zinc nickel aluminum oxide (ZnNiAl₄O₈) [R3m, no. 160], temp. 300 K by r2SCAN+U -> lattice thermal conductivity within one 100 nm grain (a) 4.7 W/(m K), lattice thermal conductivity within one 100 nm grain (b) 4.7 W/(m K), lattice thermal conductivity within one 100 nm grain (c) 3.8 W/(m K)
LaCrSbO₆ [Cc, no. 9], temp. 300 K by r2SCAN+U -> lattice thermal conductivity within one 100 nm grain (a) 3.8 W/(m K), lattice thermal conductivity within one 100 nm grain (b) 3.6 W/(m K), lattice thermal conductivity within one 100 nm grain (c) 2.7 W/(m K)
aluminum selenide [Imm2, no. 44], temp. 600 K by r2SCAN+rVV10 -> lattice thermal conductivity within one 100 nm grain (a) 5.5 W/(m K), lattice thermal conductivity within one 100 nm grain (b) 2.5 W/(m K), lattice thermal conductivity within one 100 nm grain (c) 2.3 W/(m K)
BaLaCuTe3 [Pnma], at 300 K by r2SCAN+rVV10 -> lattice thermal conductivity within one 100 nm grain (a) 0.82 W/(m K), lattice thermal conductivity within one 100 nm grain (b) 1.5 W/(m K), lattice thermal conductivity within one 100 nm grain (c) 0.56 W/(m K)
MnSnTeO₆ [P321, no. 150], temp. 600 K by r2SCAN+U -> lattice thermal conductivity within one 100 nm grain (a) 2.8 W/(m K), lattice thermal conductivity within one 100 nm grain (b) 2.8 W/(m K), lattice thermal conductivity within one 100 nm grain (c) 2.7 W/(m K)
In2TiO5 [Cmcm], at 300 K by DFT-r2SCAN -> lattice thermal conductivity within one 100 nm grain (a) 3.8 W/(m K), lattice thermal conductivity within one 100 nm grain (b) 2.6 W/(m K), lattice thermal conductivity within one 100 nm grain (c) 4.0 W/(m K)
Be2SiO4 [R-3], at 300 K by DFT-r2SCAN -> lattice thermal conductivity within one 100 nm grain (a) 18 W/(m K), lattice thermal conductivity within one 100 nm grain (b) 18 W/(m K), lattice thermal conductivity within one 100 nm grain (c) 35 W/(m K)
CdGaSbTe [R3m, no. 160], temp. 300 K by r2SCAN+rVV10 -> lattice thermal conductivity within one 100 nm grain (a) 4.3 W/(m K), lattice thermal conductivity within one 100 nm grain (b) 4.3 W/(m K), lattice thermal conductivity within one 100 nm grain (c) 3.0 W/(m K)
silver gallium selenide (AgGa₅Se₈) [P4̄2m, no. 111], temp. 600 K by r2SCAN+rVV10 -> lattice thermal conductivity within one 100 nm grain (a) 1.4 W/(m K), lattice thermal conductivity within one 100 nm grain (b) 1.4 W/(m K), lattice thermal conductivity within one 100 nm grain (c) 0.33 W/(m K)
Cu₄NiSi₂S₇ [P1, no. 1], temp. 300 K by DFT-r2SCAN -> lattice thermal conductivity within one 100 nm grain (a) 2.2 W/(m K), lattice thermal conductivity within one 100 nm grain (b) 2.1 W/(m K), lattice thermal conductivity within one 100 nm grain (c) 2.1 W/(m K)
La₂GeI₂ [R3̄m, no. 166], temp. 300 K by r2SCAN+rVV10 -> lattice thermal conductivity within one 100 nm grain (a) 3.2 W/(m K), lattice thermal conductivity within one 100 nm grain (b) 3.2 W/(m K), lattice thermal conductivity within one 100 nm grain (c) 0.47 W/(m K)
strontium orthostannate [P4₂/ncm, no. 138], temp. 300 K by DFT-r2SCAN -> lattice thermal conductivity within one 100 nm grain (a) 2.4 W/(m K), lattice thermal conductivity within one 100 nm grain (b) 2.4 W/(m K), lattice thermal conductivity within one 100 nm grain (c) 1.5 W/(m K)
zinc beryllium sulfide (ZnBeS₂) [Cm, no. 8], temp. 600 K by DFT-r2SCAN -> lattice thermal conductivity within one 100 nm grain (a) 3.5 W/(m K), lattice thermal conductivity within one 100 nm grain (b) 6.4 W/(m K), lattice thermal conductivity within one 100 nm grain (c) 3.8 W/(m K)
Sr2GeSe2S2 [Ama2], at 300 K by r2SCAN+rVV10 -> lattice thermal conductivity within one 100 nm grain (a) 0.86 W/(m K), lattice thermal conductivity within one 100 nm grain (b) 0.83 W/(m K), lattice thermal conductivity within one 100 nm grain (c) 0.88 W/(m K)
zirconium telluride (Zr₅Te₆) [P3̄m1, no. 164], temp. 600 K by r2SCAN+rVV10 (remark: metallic, and in good metals electrons carry most of the heat; the lattice part leaves out scattering by electrons, so may be too high) -> lattice thermal conductivity within one 100 nm grain (a) 0.57 W/(m K), lattice thermal conductivity within one 100 nm grain (b) 0.57 W/(m K), lattice thermal conductivity within one 100 nm grain (c) 0.99 W/(m K)
rubidium iron selenide (RbFe₂Se₃) [Cmcm, no. 63], temp. 600 K by r2SCAN+rVV10 -> lattice thermal conductivity within one 100 nm grain (a) 0.30 W/(m K), lattice thermal conductivity within one 100 nm grain (b) 0.22 W/(m K), lattice thermal conductivity within one 100 nm grain (c) 1.1 W/(m K)
LaAsO₃ [P2₁/m, no. 11], temp. 300 K by DFT-r2SCAN -> lattice thermal conductivity within one 100 nm grain (a) 2.2 W/(m K), lattice thermal conductivity within one 100 nm grain (b) 1.9 W/(m K), lattice thermal conductivity within one 100 nm grain (c) 1.6 W/(m K)
rubidium holmium oxide (RbHoO₂) [R3̄m, no. 166], temp. 600 K by DFT-r2SCAN -> lattice thermal conductivity within one 100 nm grain (a) 3.9 W/(m K), lattice thermal conductivity within one 100 nm grain (b) 3.9 W/(m K), lattice thermal conductivity within one 100 nm grain (c) 1.8 W/(m K)
Cs2NaMnF6 [I4/mmm], at 300 K by r2SCAN+U -> lattice thermal conductivity within one 100 nm grain (a) 1.2 W/(m K), lattice thermal conductivity within one 100 nm grain (b) 1.2 W/(m K), lattice thermal conductivity within one 100 nm grain (c) 1.4 W/(m K)
cesium dichloroiodide [R3̄m, no. 166], temp. 300 K by r2SCAN+rVV10 -> lattice thermal conductivity within one 100 nm grain (a) 0.51 W/(m K), lattice thermal conductivity within one 100 nm grain (b) 0.51 W/(m K), lattice thermal conductivity within one 100 nm grain (c) 0.93 W/(m K)
La₂NSeF [C2/m, no. 12], temp. 600 K by DFT-r2SCAN -> lattice thermal conductivity within one 100 nm grain (a) 0.89 W/(m K), lattice thermal conductivity within one 100 nm grain (b) 2.2 W/(m K), lattice thermal conductivity within one 100 nm grain (c) 1.1 W/(m K)
strontium iron aluminum oxide (Sr₂FeAl₃O₈) [P2₁, no. 4], temp. 600 K by r2SCAN+U -> lattice thermal conductivity within one 100 nm grain (a) 1.4 W/(m K), lattice thermal conductivity within one 100 nm grain (b) 1.3 W/(m K), lattice thermal conductivity within one 100 nm grain (c) 1.4 W/(m K)
ordered Mg₀.₅Zn₀.₅Te [Cm, no. 8], temp. 300 K by r2SCAN+rVV10 -> lattice thermal conductivity within one 100 nm grain (a) 3.8 W/(m K), lattice thermal conductivity within one 100 nm grain (b) 4.6 W/(m K), lattice thermal conductivity within one 100 nm grain (c) 3.6 W/(m K)